Simulation summary

ordered Rb₀.₅Na₀.₅NpBr₄ (P-1, triclinic); r²SCAN+rVV10; effective mass of holes at 10° to the ab-plane normal 2.6 mₑ; mh* (19° from b*) 9.8 mₑ; effective mass of holes at 16° to the a-axis 36 mₑ
C₁₉H₁₇NaO₁₉Zn₃ (P1, triclinic); r²SCAN+rVV10 shifted to the HSE06 gap; RI (long-wavelength limit) 1.72; electronic part of the relative permittivity (εel) 2.94; real refractive index (589 nm) 1.75; birefringence in the long-wavelength limit 0.291; birefringence at 589 nm 0.325; Abbe value 26
CaYPd₂ intermetallic (P4/mmm, tetragonal); DFT (r2SCAN); stiffness coefficient c11 117 GPa; stiffness coefficient c12 49.4 GPa; stiffness coefficient c13 43.9 GPa; stiffness coefficient c33 111 GPa; stiffness coefficient c44 25.3 GPa; stiffness coefficient c66 30.8 GPa
Ca5FeO6 (C2/m); r²SCAN+U; first moment of the normalized calcium partial phonon density of states 246 1/cm; first moment of the normalized iron partial phonon density of states 156 1/cm; first moment of the normalized oxygen partial phonon density of states 353 1/cm
Cs2KAlP2 (Ibam); hybrid DFT (HSE06); calculated minimum direct band gap 1.89 eV; calculated band gap with SOC 1.89 eV
manganese cobalt silicide Mn₅Co₆Si (Immm, orthorhombic); DFT (r2SCAN); N_3d(EF) of Mn in states/(eV·Mn atom) 0.51; N_3d(EF) of Co in states/(eV·Co atom) 0.46; N_3p(EF) of Si in states/(eV·Si atom) 0.10
SrCdB2O5 (C2/c); DFT (r2SCAN); formation energy relative to the convex hull 0.0 meV per atom; cohesive energy Ec 5.84 eV/atom; density 4.68 g/cm³
LiMgHgP (F-43m); WC; ΔEf -0.5 eV/atom
potassium gallium iodide KGaI₂ (Cm, monoclinic); hybrid DFT (HSE06); calculated minimum direct band gap 2.52 eV; calculated band gap with SOC 2.46 eV; calculated minimum direct band gap with spin-orbit coupling 2.46 eV
gallium hafnium selenide GaHfSe₃ (R3m, rhombohedral); r²SCAN+rVV10; E_f(V_Se) at the surface 3.73 eV
Cu2MgGeTe4 (I-42m); strained cells' levels (r²SCAN, without spin-orbit coupling); hole deformation potential 1.6 eV
rocksalt rubidium chloride, at the r2SCAN+rVV10 geometry; G0W0 from r²SCAN, plus r²SCAN's shift by spin-orbit coupling; calculated minimum direct band gap 8.28 eV [expt.: band gap = 8.2 eV (NaCl type)]
rubidium iron tin bromide RbFe₂SnBr₈ (P1, triclinic); r²SCAN+U+rVV10; effective mass of holes in the [110] direction 3.9 mₑ; effective mass of holes in a direction inclined at 2° to [1−10] 5.0 mₑ
mixed-valence perovskite CsAuBr₃; r²SCAN with spin–orbit coupling; SOC-induced valence-band spin splitting 0.00 meV; k-linear spin-splitting coefficient of the valence band 0.00 eV Å; conduction-band spin splitting 0.00 meV; linear spin-splitting coefficient of the conduction band 0.00 eV Å
Ba₃Fe₃NbSi₂O₁₄ (P321, trigonal); r²SCAN+U; minimum Si–O interatomic distance 1.60 Å; minimum Fe–O interatomic distance 1.87 Å; minimum Nb–O interatomic distance 1.99 Å; minimum Ba–O interatomic distance 2.68 Å
ordered Cd₀.₅Zn₀.₅Te (Cm, monoclinic), native Cd interstitial (Cdᵢ), growth conditions giving the lowest defect formation energy; r²SCAN+rVV10 with HSE06 band edges; E_f(q = +2, EF = E_VBM) 0.00 eV; E_f(q = +1, EF = E_VBM) 0.72 eV; E_f(q = 0, EF = E_VBM) 1.71 eV; E_f(q = -1, EF = E_VBM) 4.11 eV
TbBrCl₂ (C2/m, monoclinic); r²SCAN+rVV10 (remark: 4f levels left out); formation energy relative to the convex hull 38 meV per atom; density 4.06 g/cm³
SbOF₃ (P2₁/c, monoclinic); r²SCAN+rVV10; calculated minimum direct band gap 3.04 eV; calculated band gap with SOC 3.05 eV
BaIr₄In₆ intermetallic (I-42m, tetragonal); DFT (r2SCAN); worst-axis ρ0λ 34.4 ×10⁻¹⁶ Ω m²
Ba3Lu2O5S (P4/mmm); DFT (r2SCAN); electron density-of-states effective mass 0.56 mₑ; effective density of states at the conduction band edge at room temperature 1.1e+19 cm^-3; energy offset of the second conduction band from the first 0.20 eV; effective mass (holes) 1.6 mₑ; hole DOS effective mass 4.0 mₑ; effective valence band density of states (300 K) 2e+20 cm^-3
SrLaFeRuO₆ (Pc, monoclinic); r²SCAN+U and HSE06; highest polar LO phonon frequency 741 1/cm
Ba(OH)Cl (Pnma), holes; HSE06 with spin–orbit coupling; (PF/τ)_max (300 K) 20 ×10¹⁰ W/(m K² s); (PF/τ)_max (600 K) 30 ×10¹⁰ W/(m K² s); (PF/τ)_max (900 K) 31 ×10¹⁰ W/(m K² s)
ZrPd₃Ge₂Si₂ (Pm, monoclinic); MACE-MPA-0 (machine-learned potential) (remark: doubtful: it relaxed to a cell whose proportions differ from the given one's by over 8%; without LO-TO splitting); highest Γ-point phonon frequency 325 1/cm
barium magnesium copper phosphide Ba₃Mg₂Cu₂P₄ (P-3m1, trigonal), n-type carriers; r²SCAN with spin–orbit coupling (remark: The undoped crystal's own electrons and holes change the coefficient by 10 μV/K or more up to 10¹⁸ per cm³ at 300 K, up to 10¹⁹ at 600 K and up to 10²⁰ at 900 K, and the second set's often at heavier doping and lower temperature too. Those values, of which some even have their sign reversed, hang on the gap, and on giving electrons and holes the same relaxation time. r2SCAN usually makes a gap too narrow. HSE06 gives these bands a gap of 0.72 eV); (PF/τ)_max (300 K) 10 ×10¹⁰ W/(m K² s); (PF/τ)_max (600 K) 24 ×10¹⁰ W/(m K² s); (PF/τ)_max (900 K) 49 ×10¹⁰ W/(m K² s)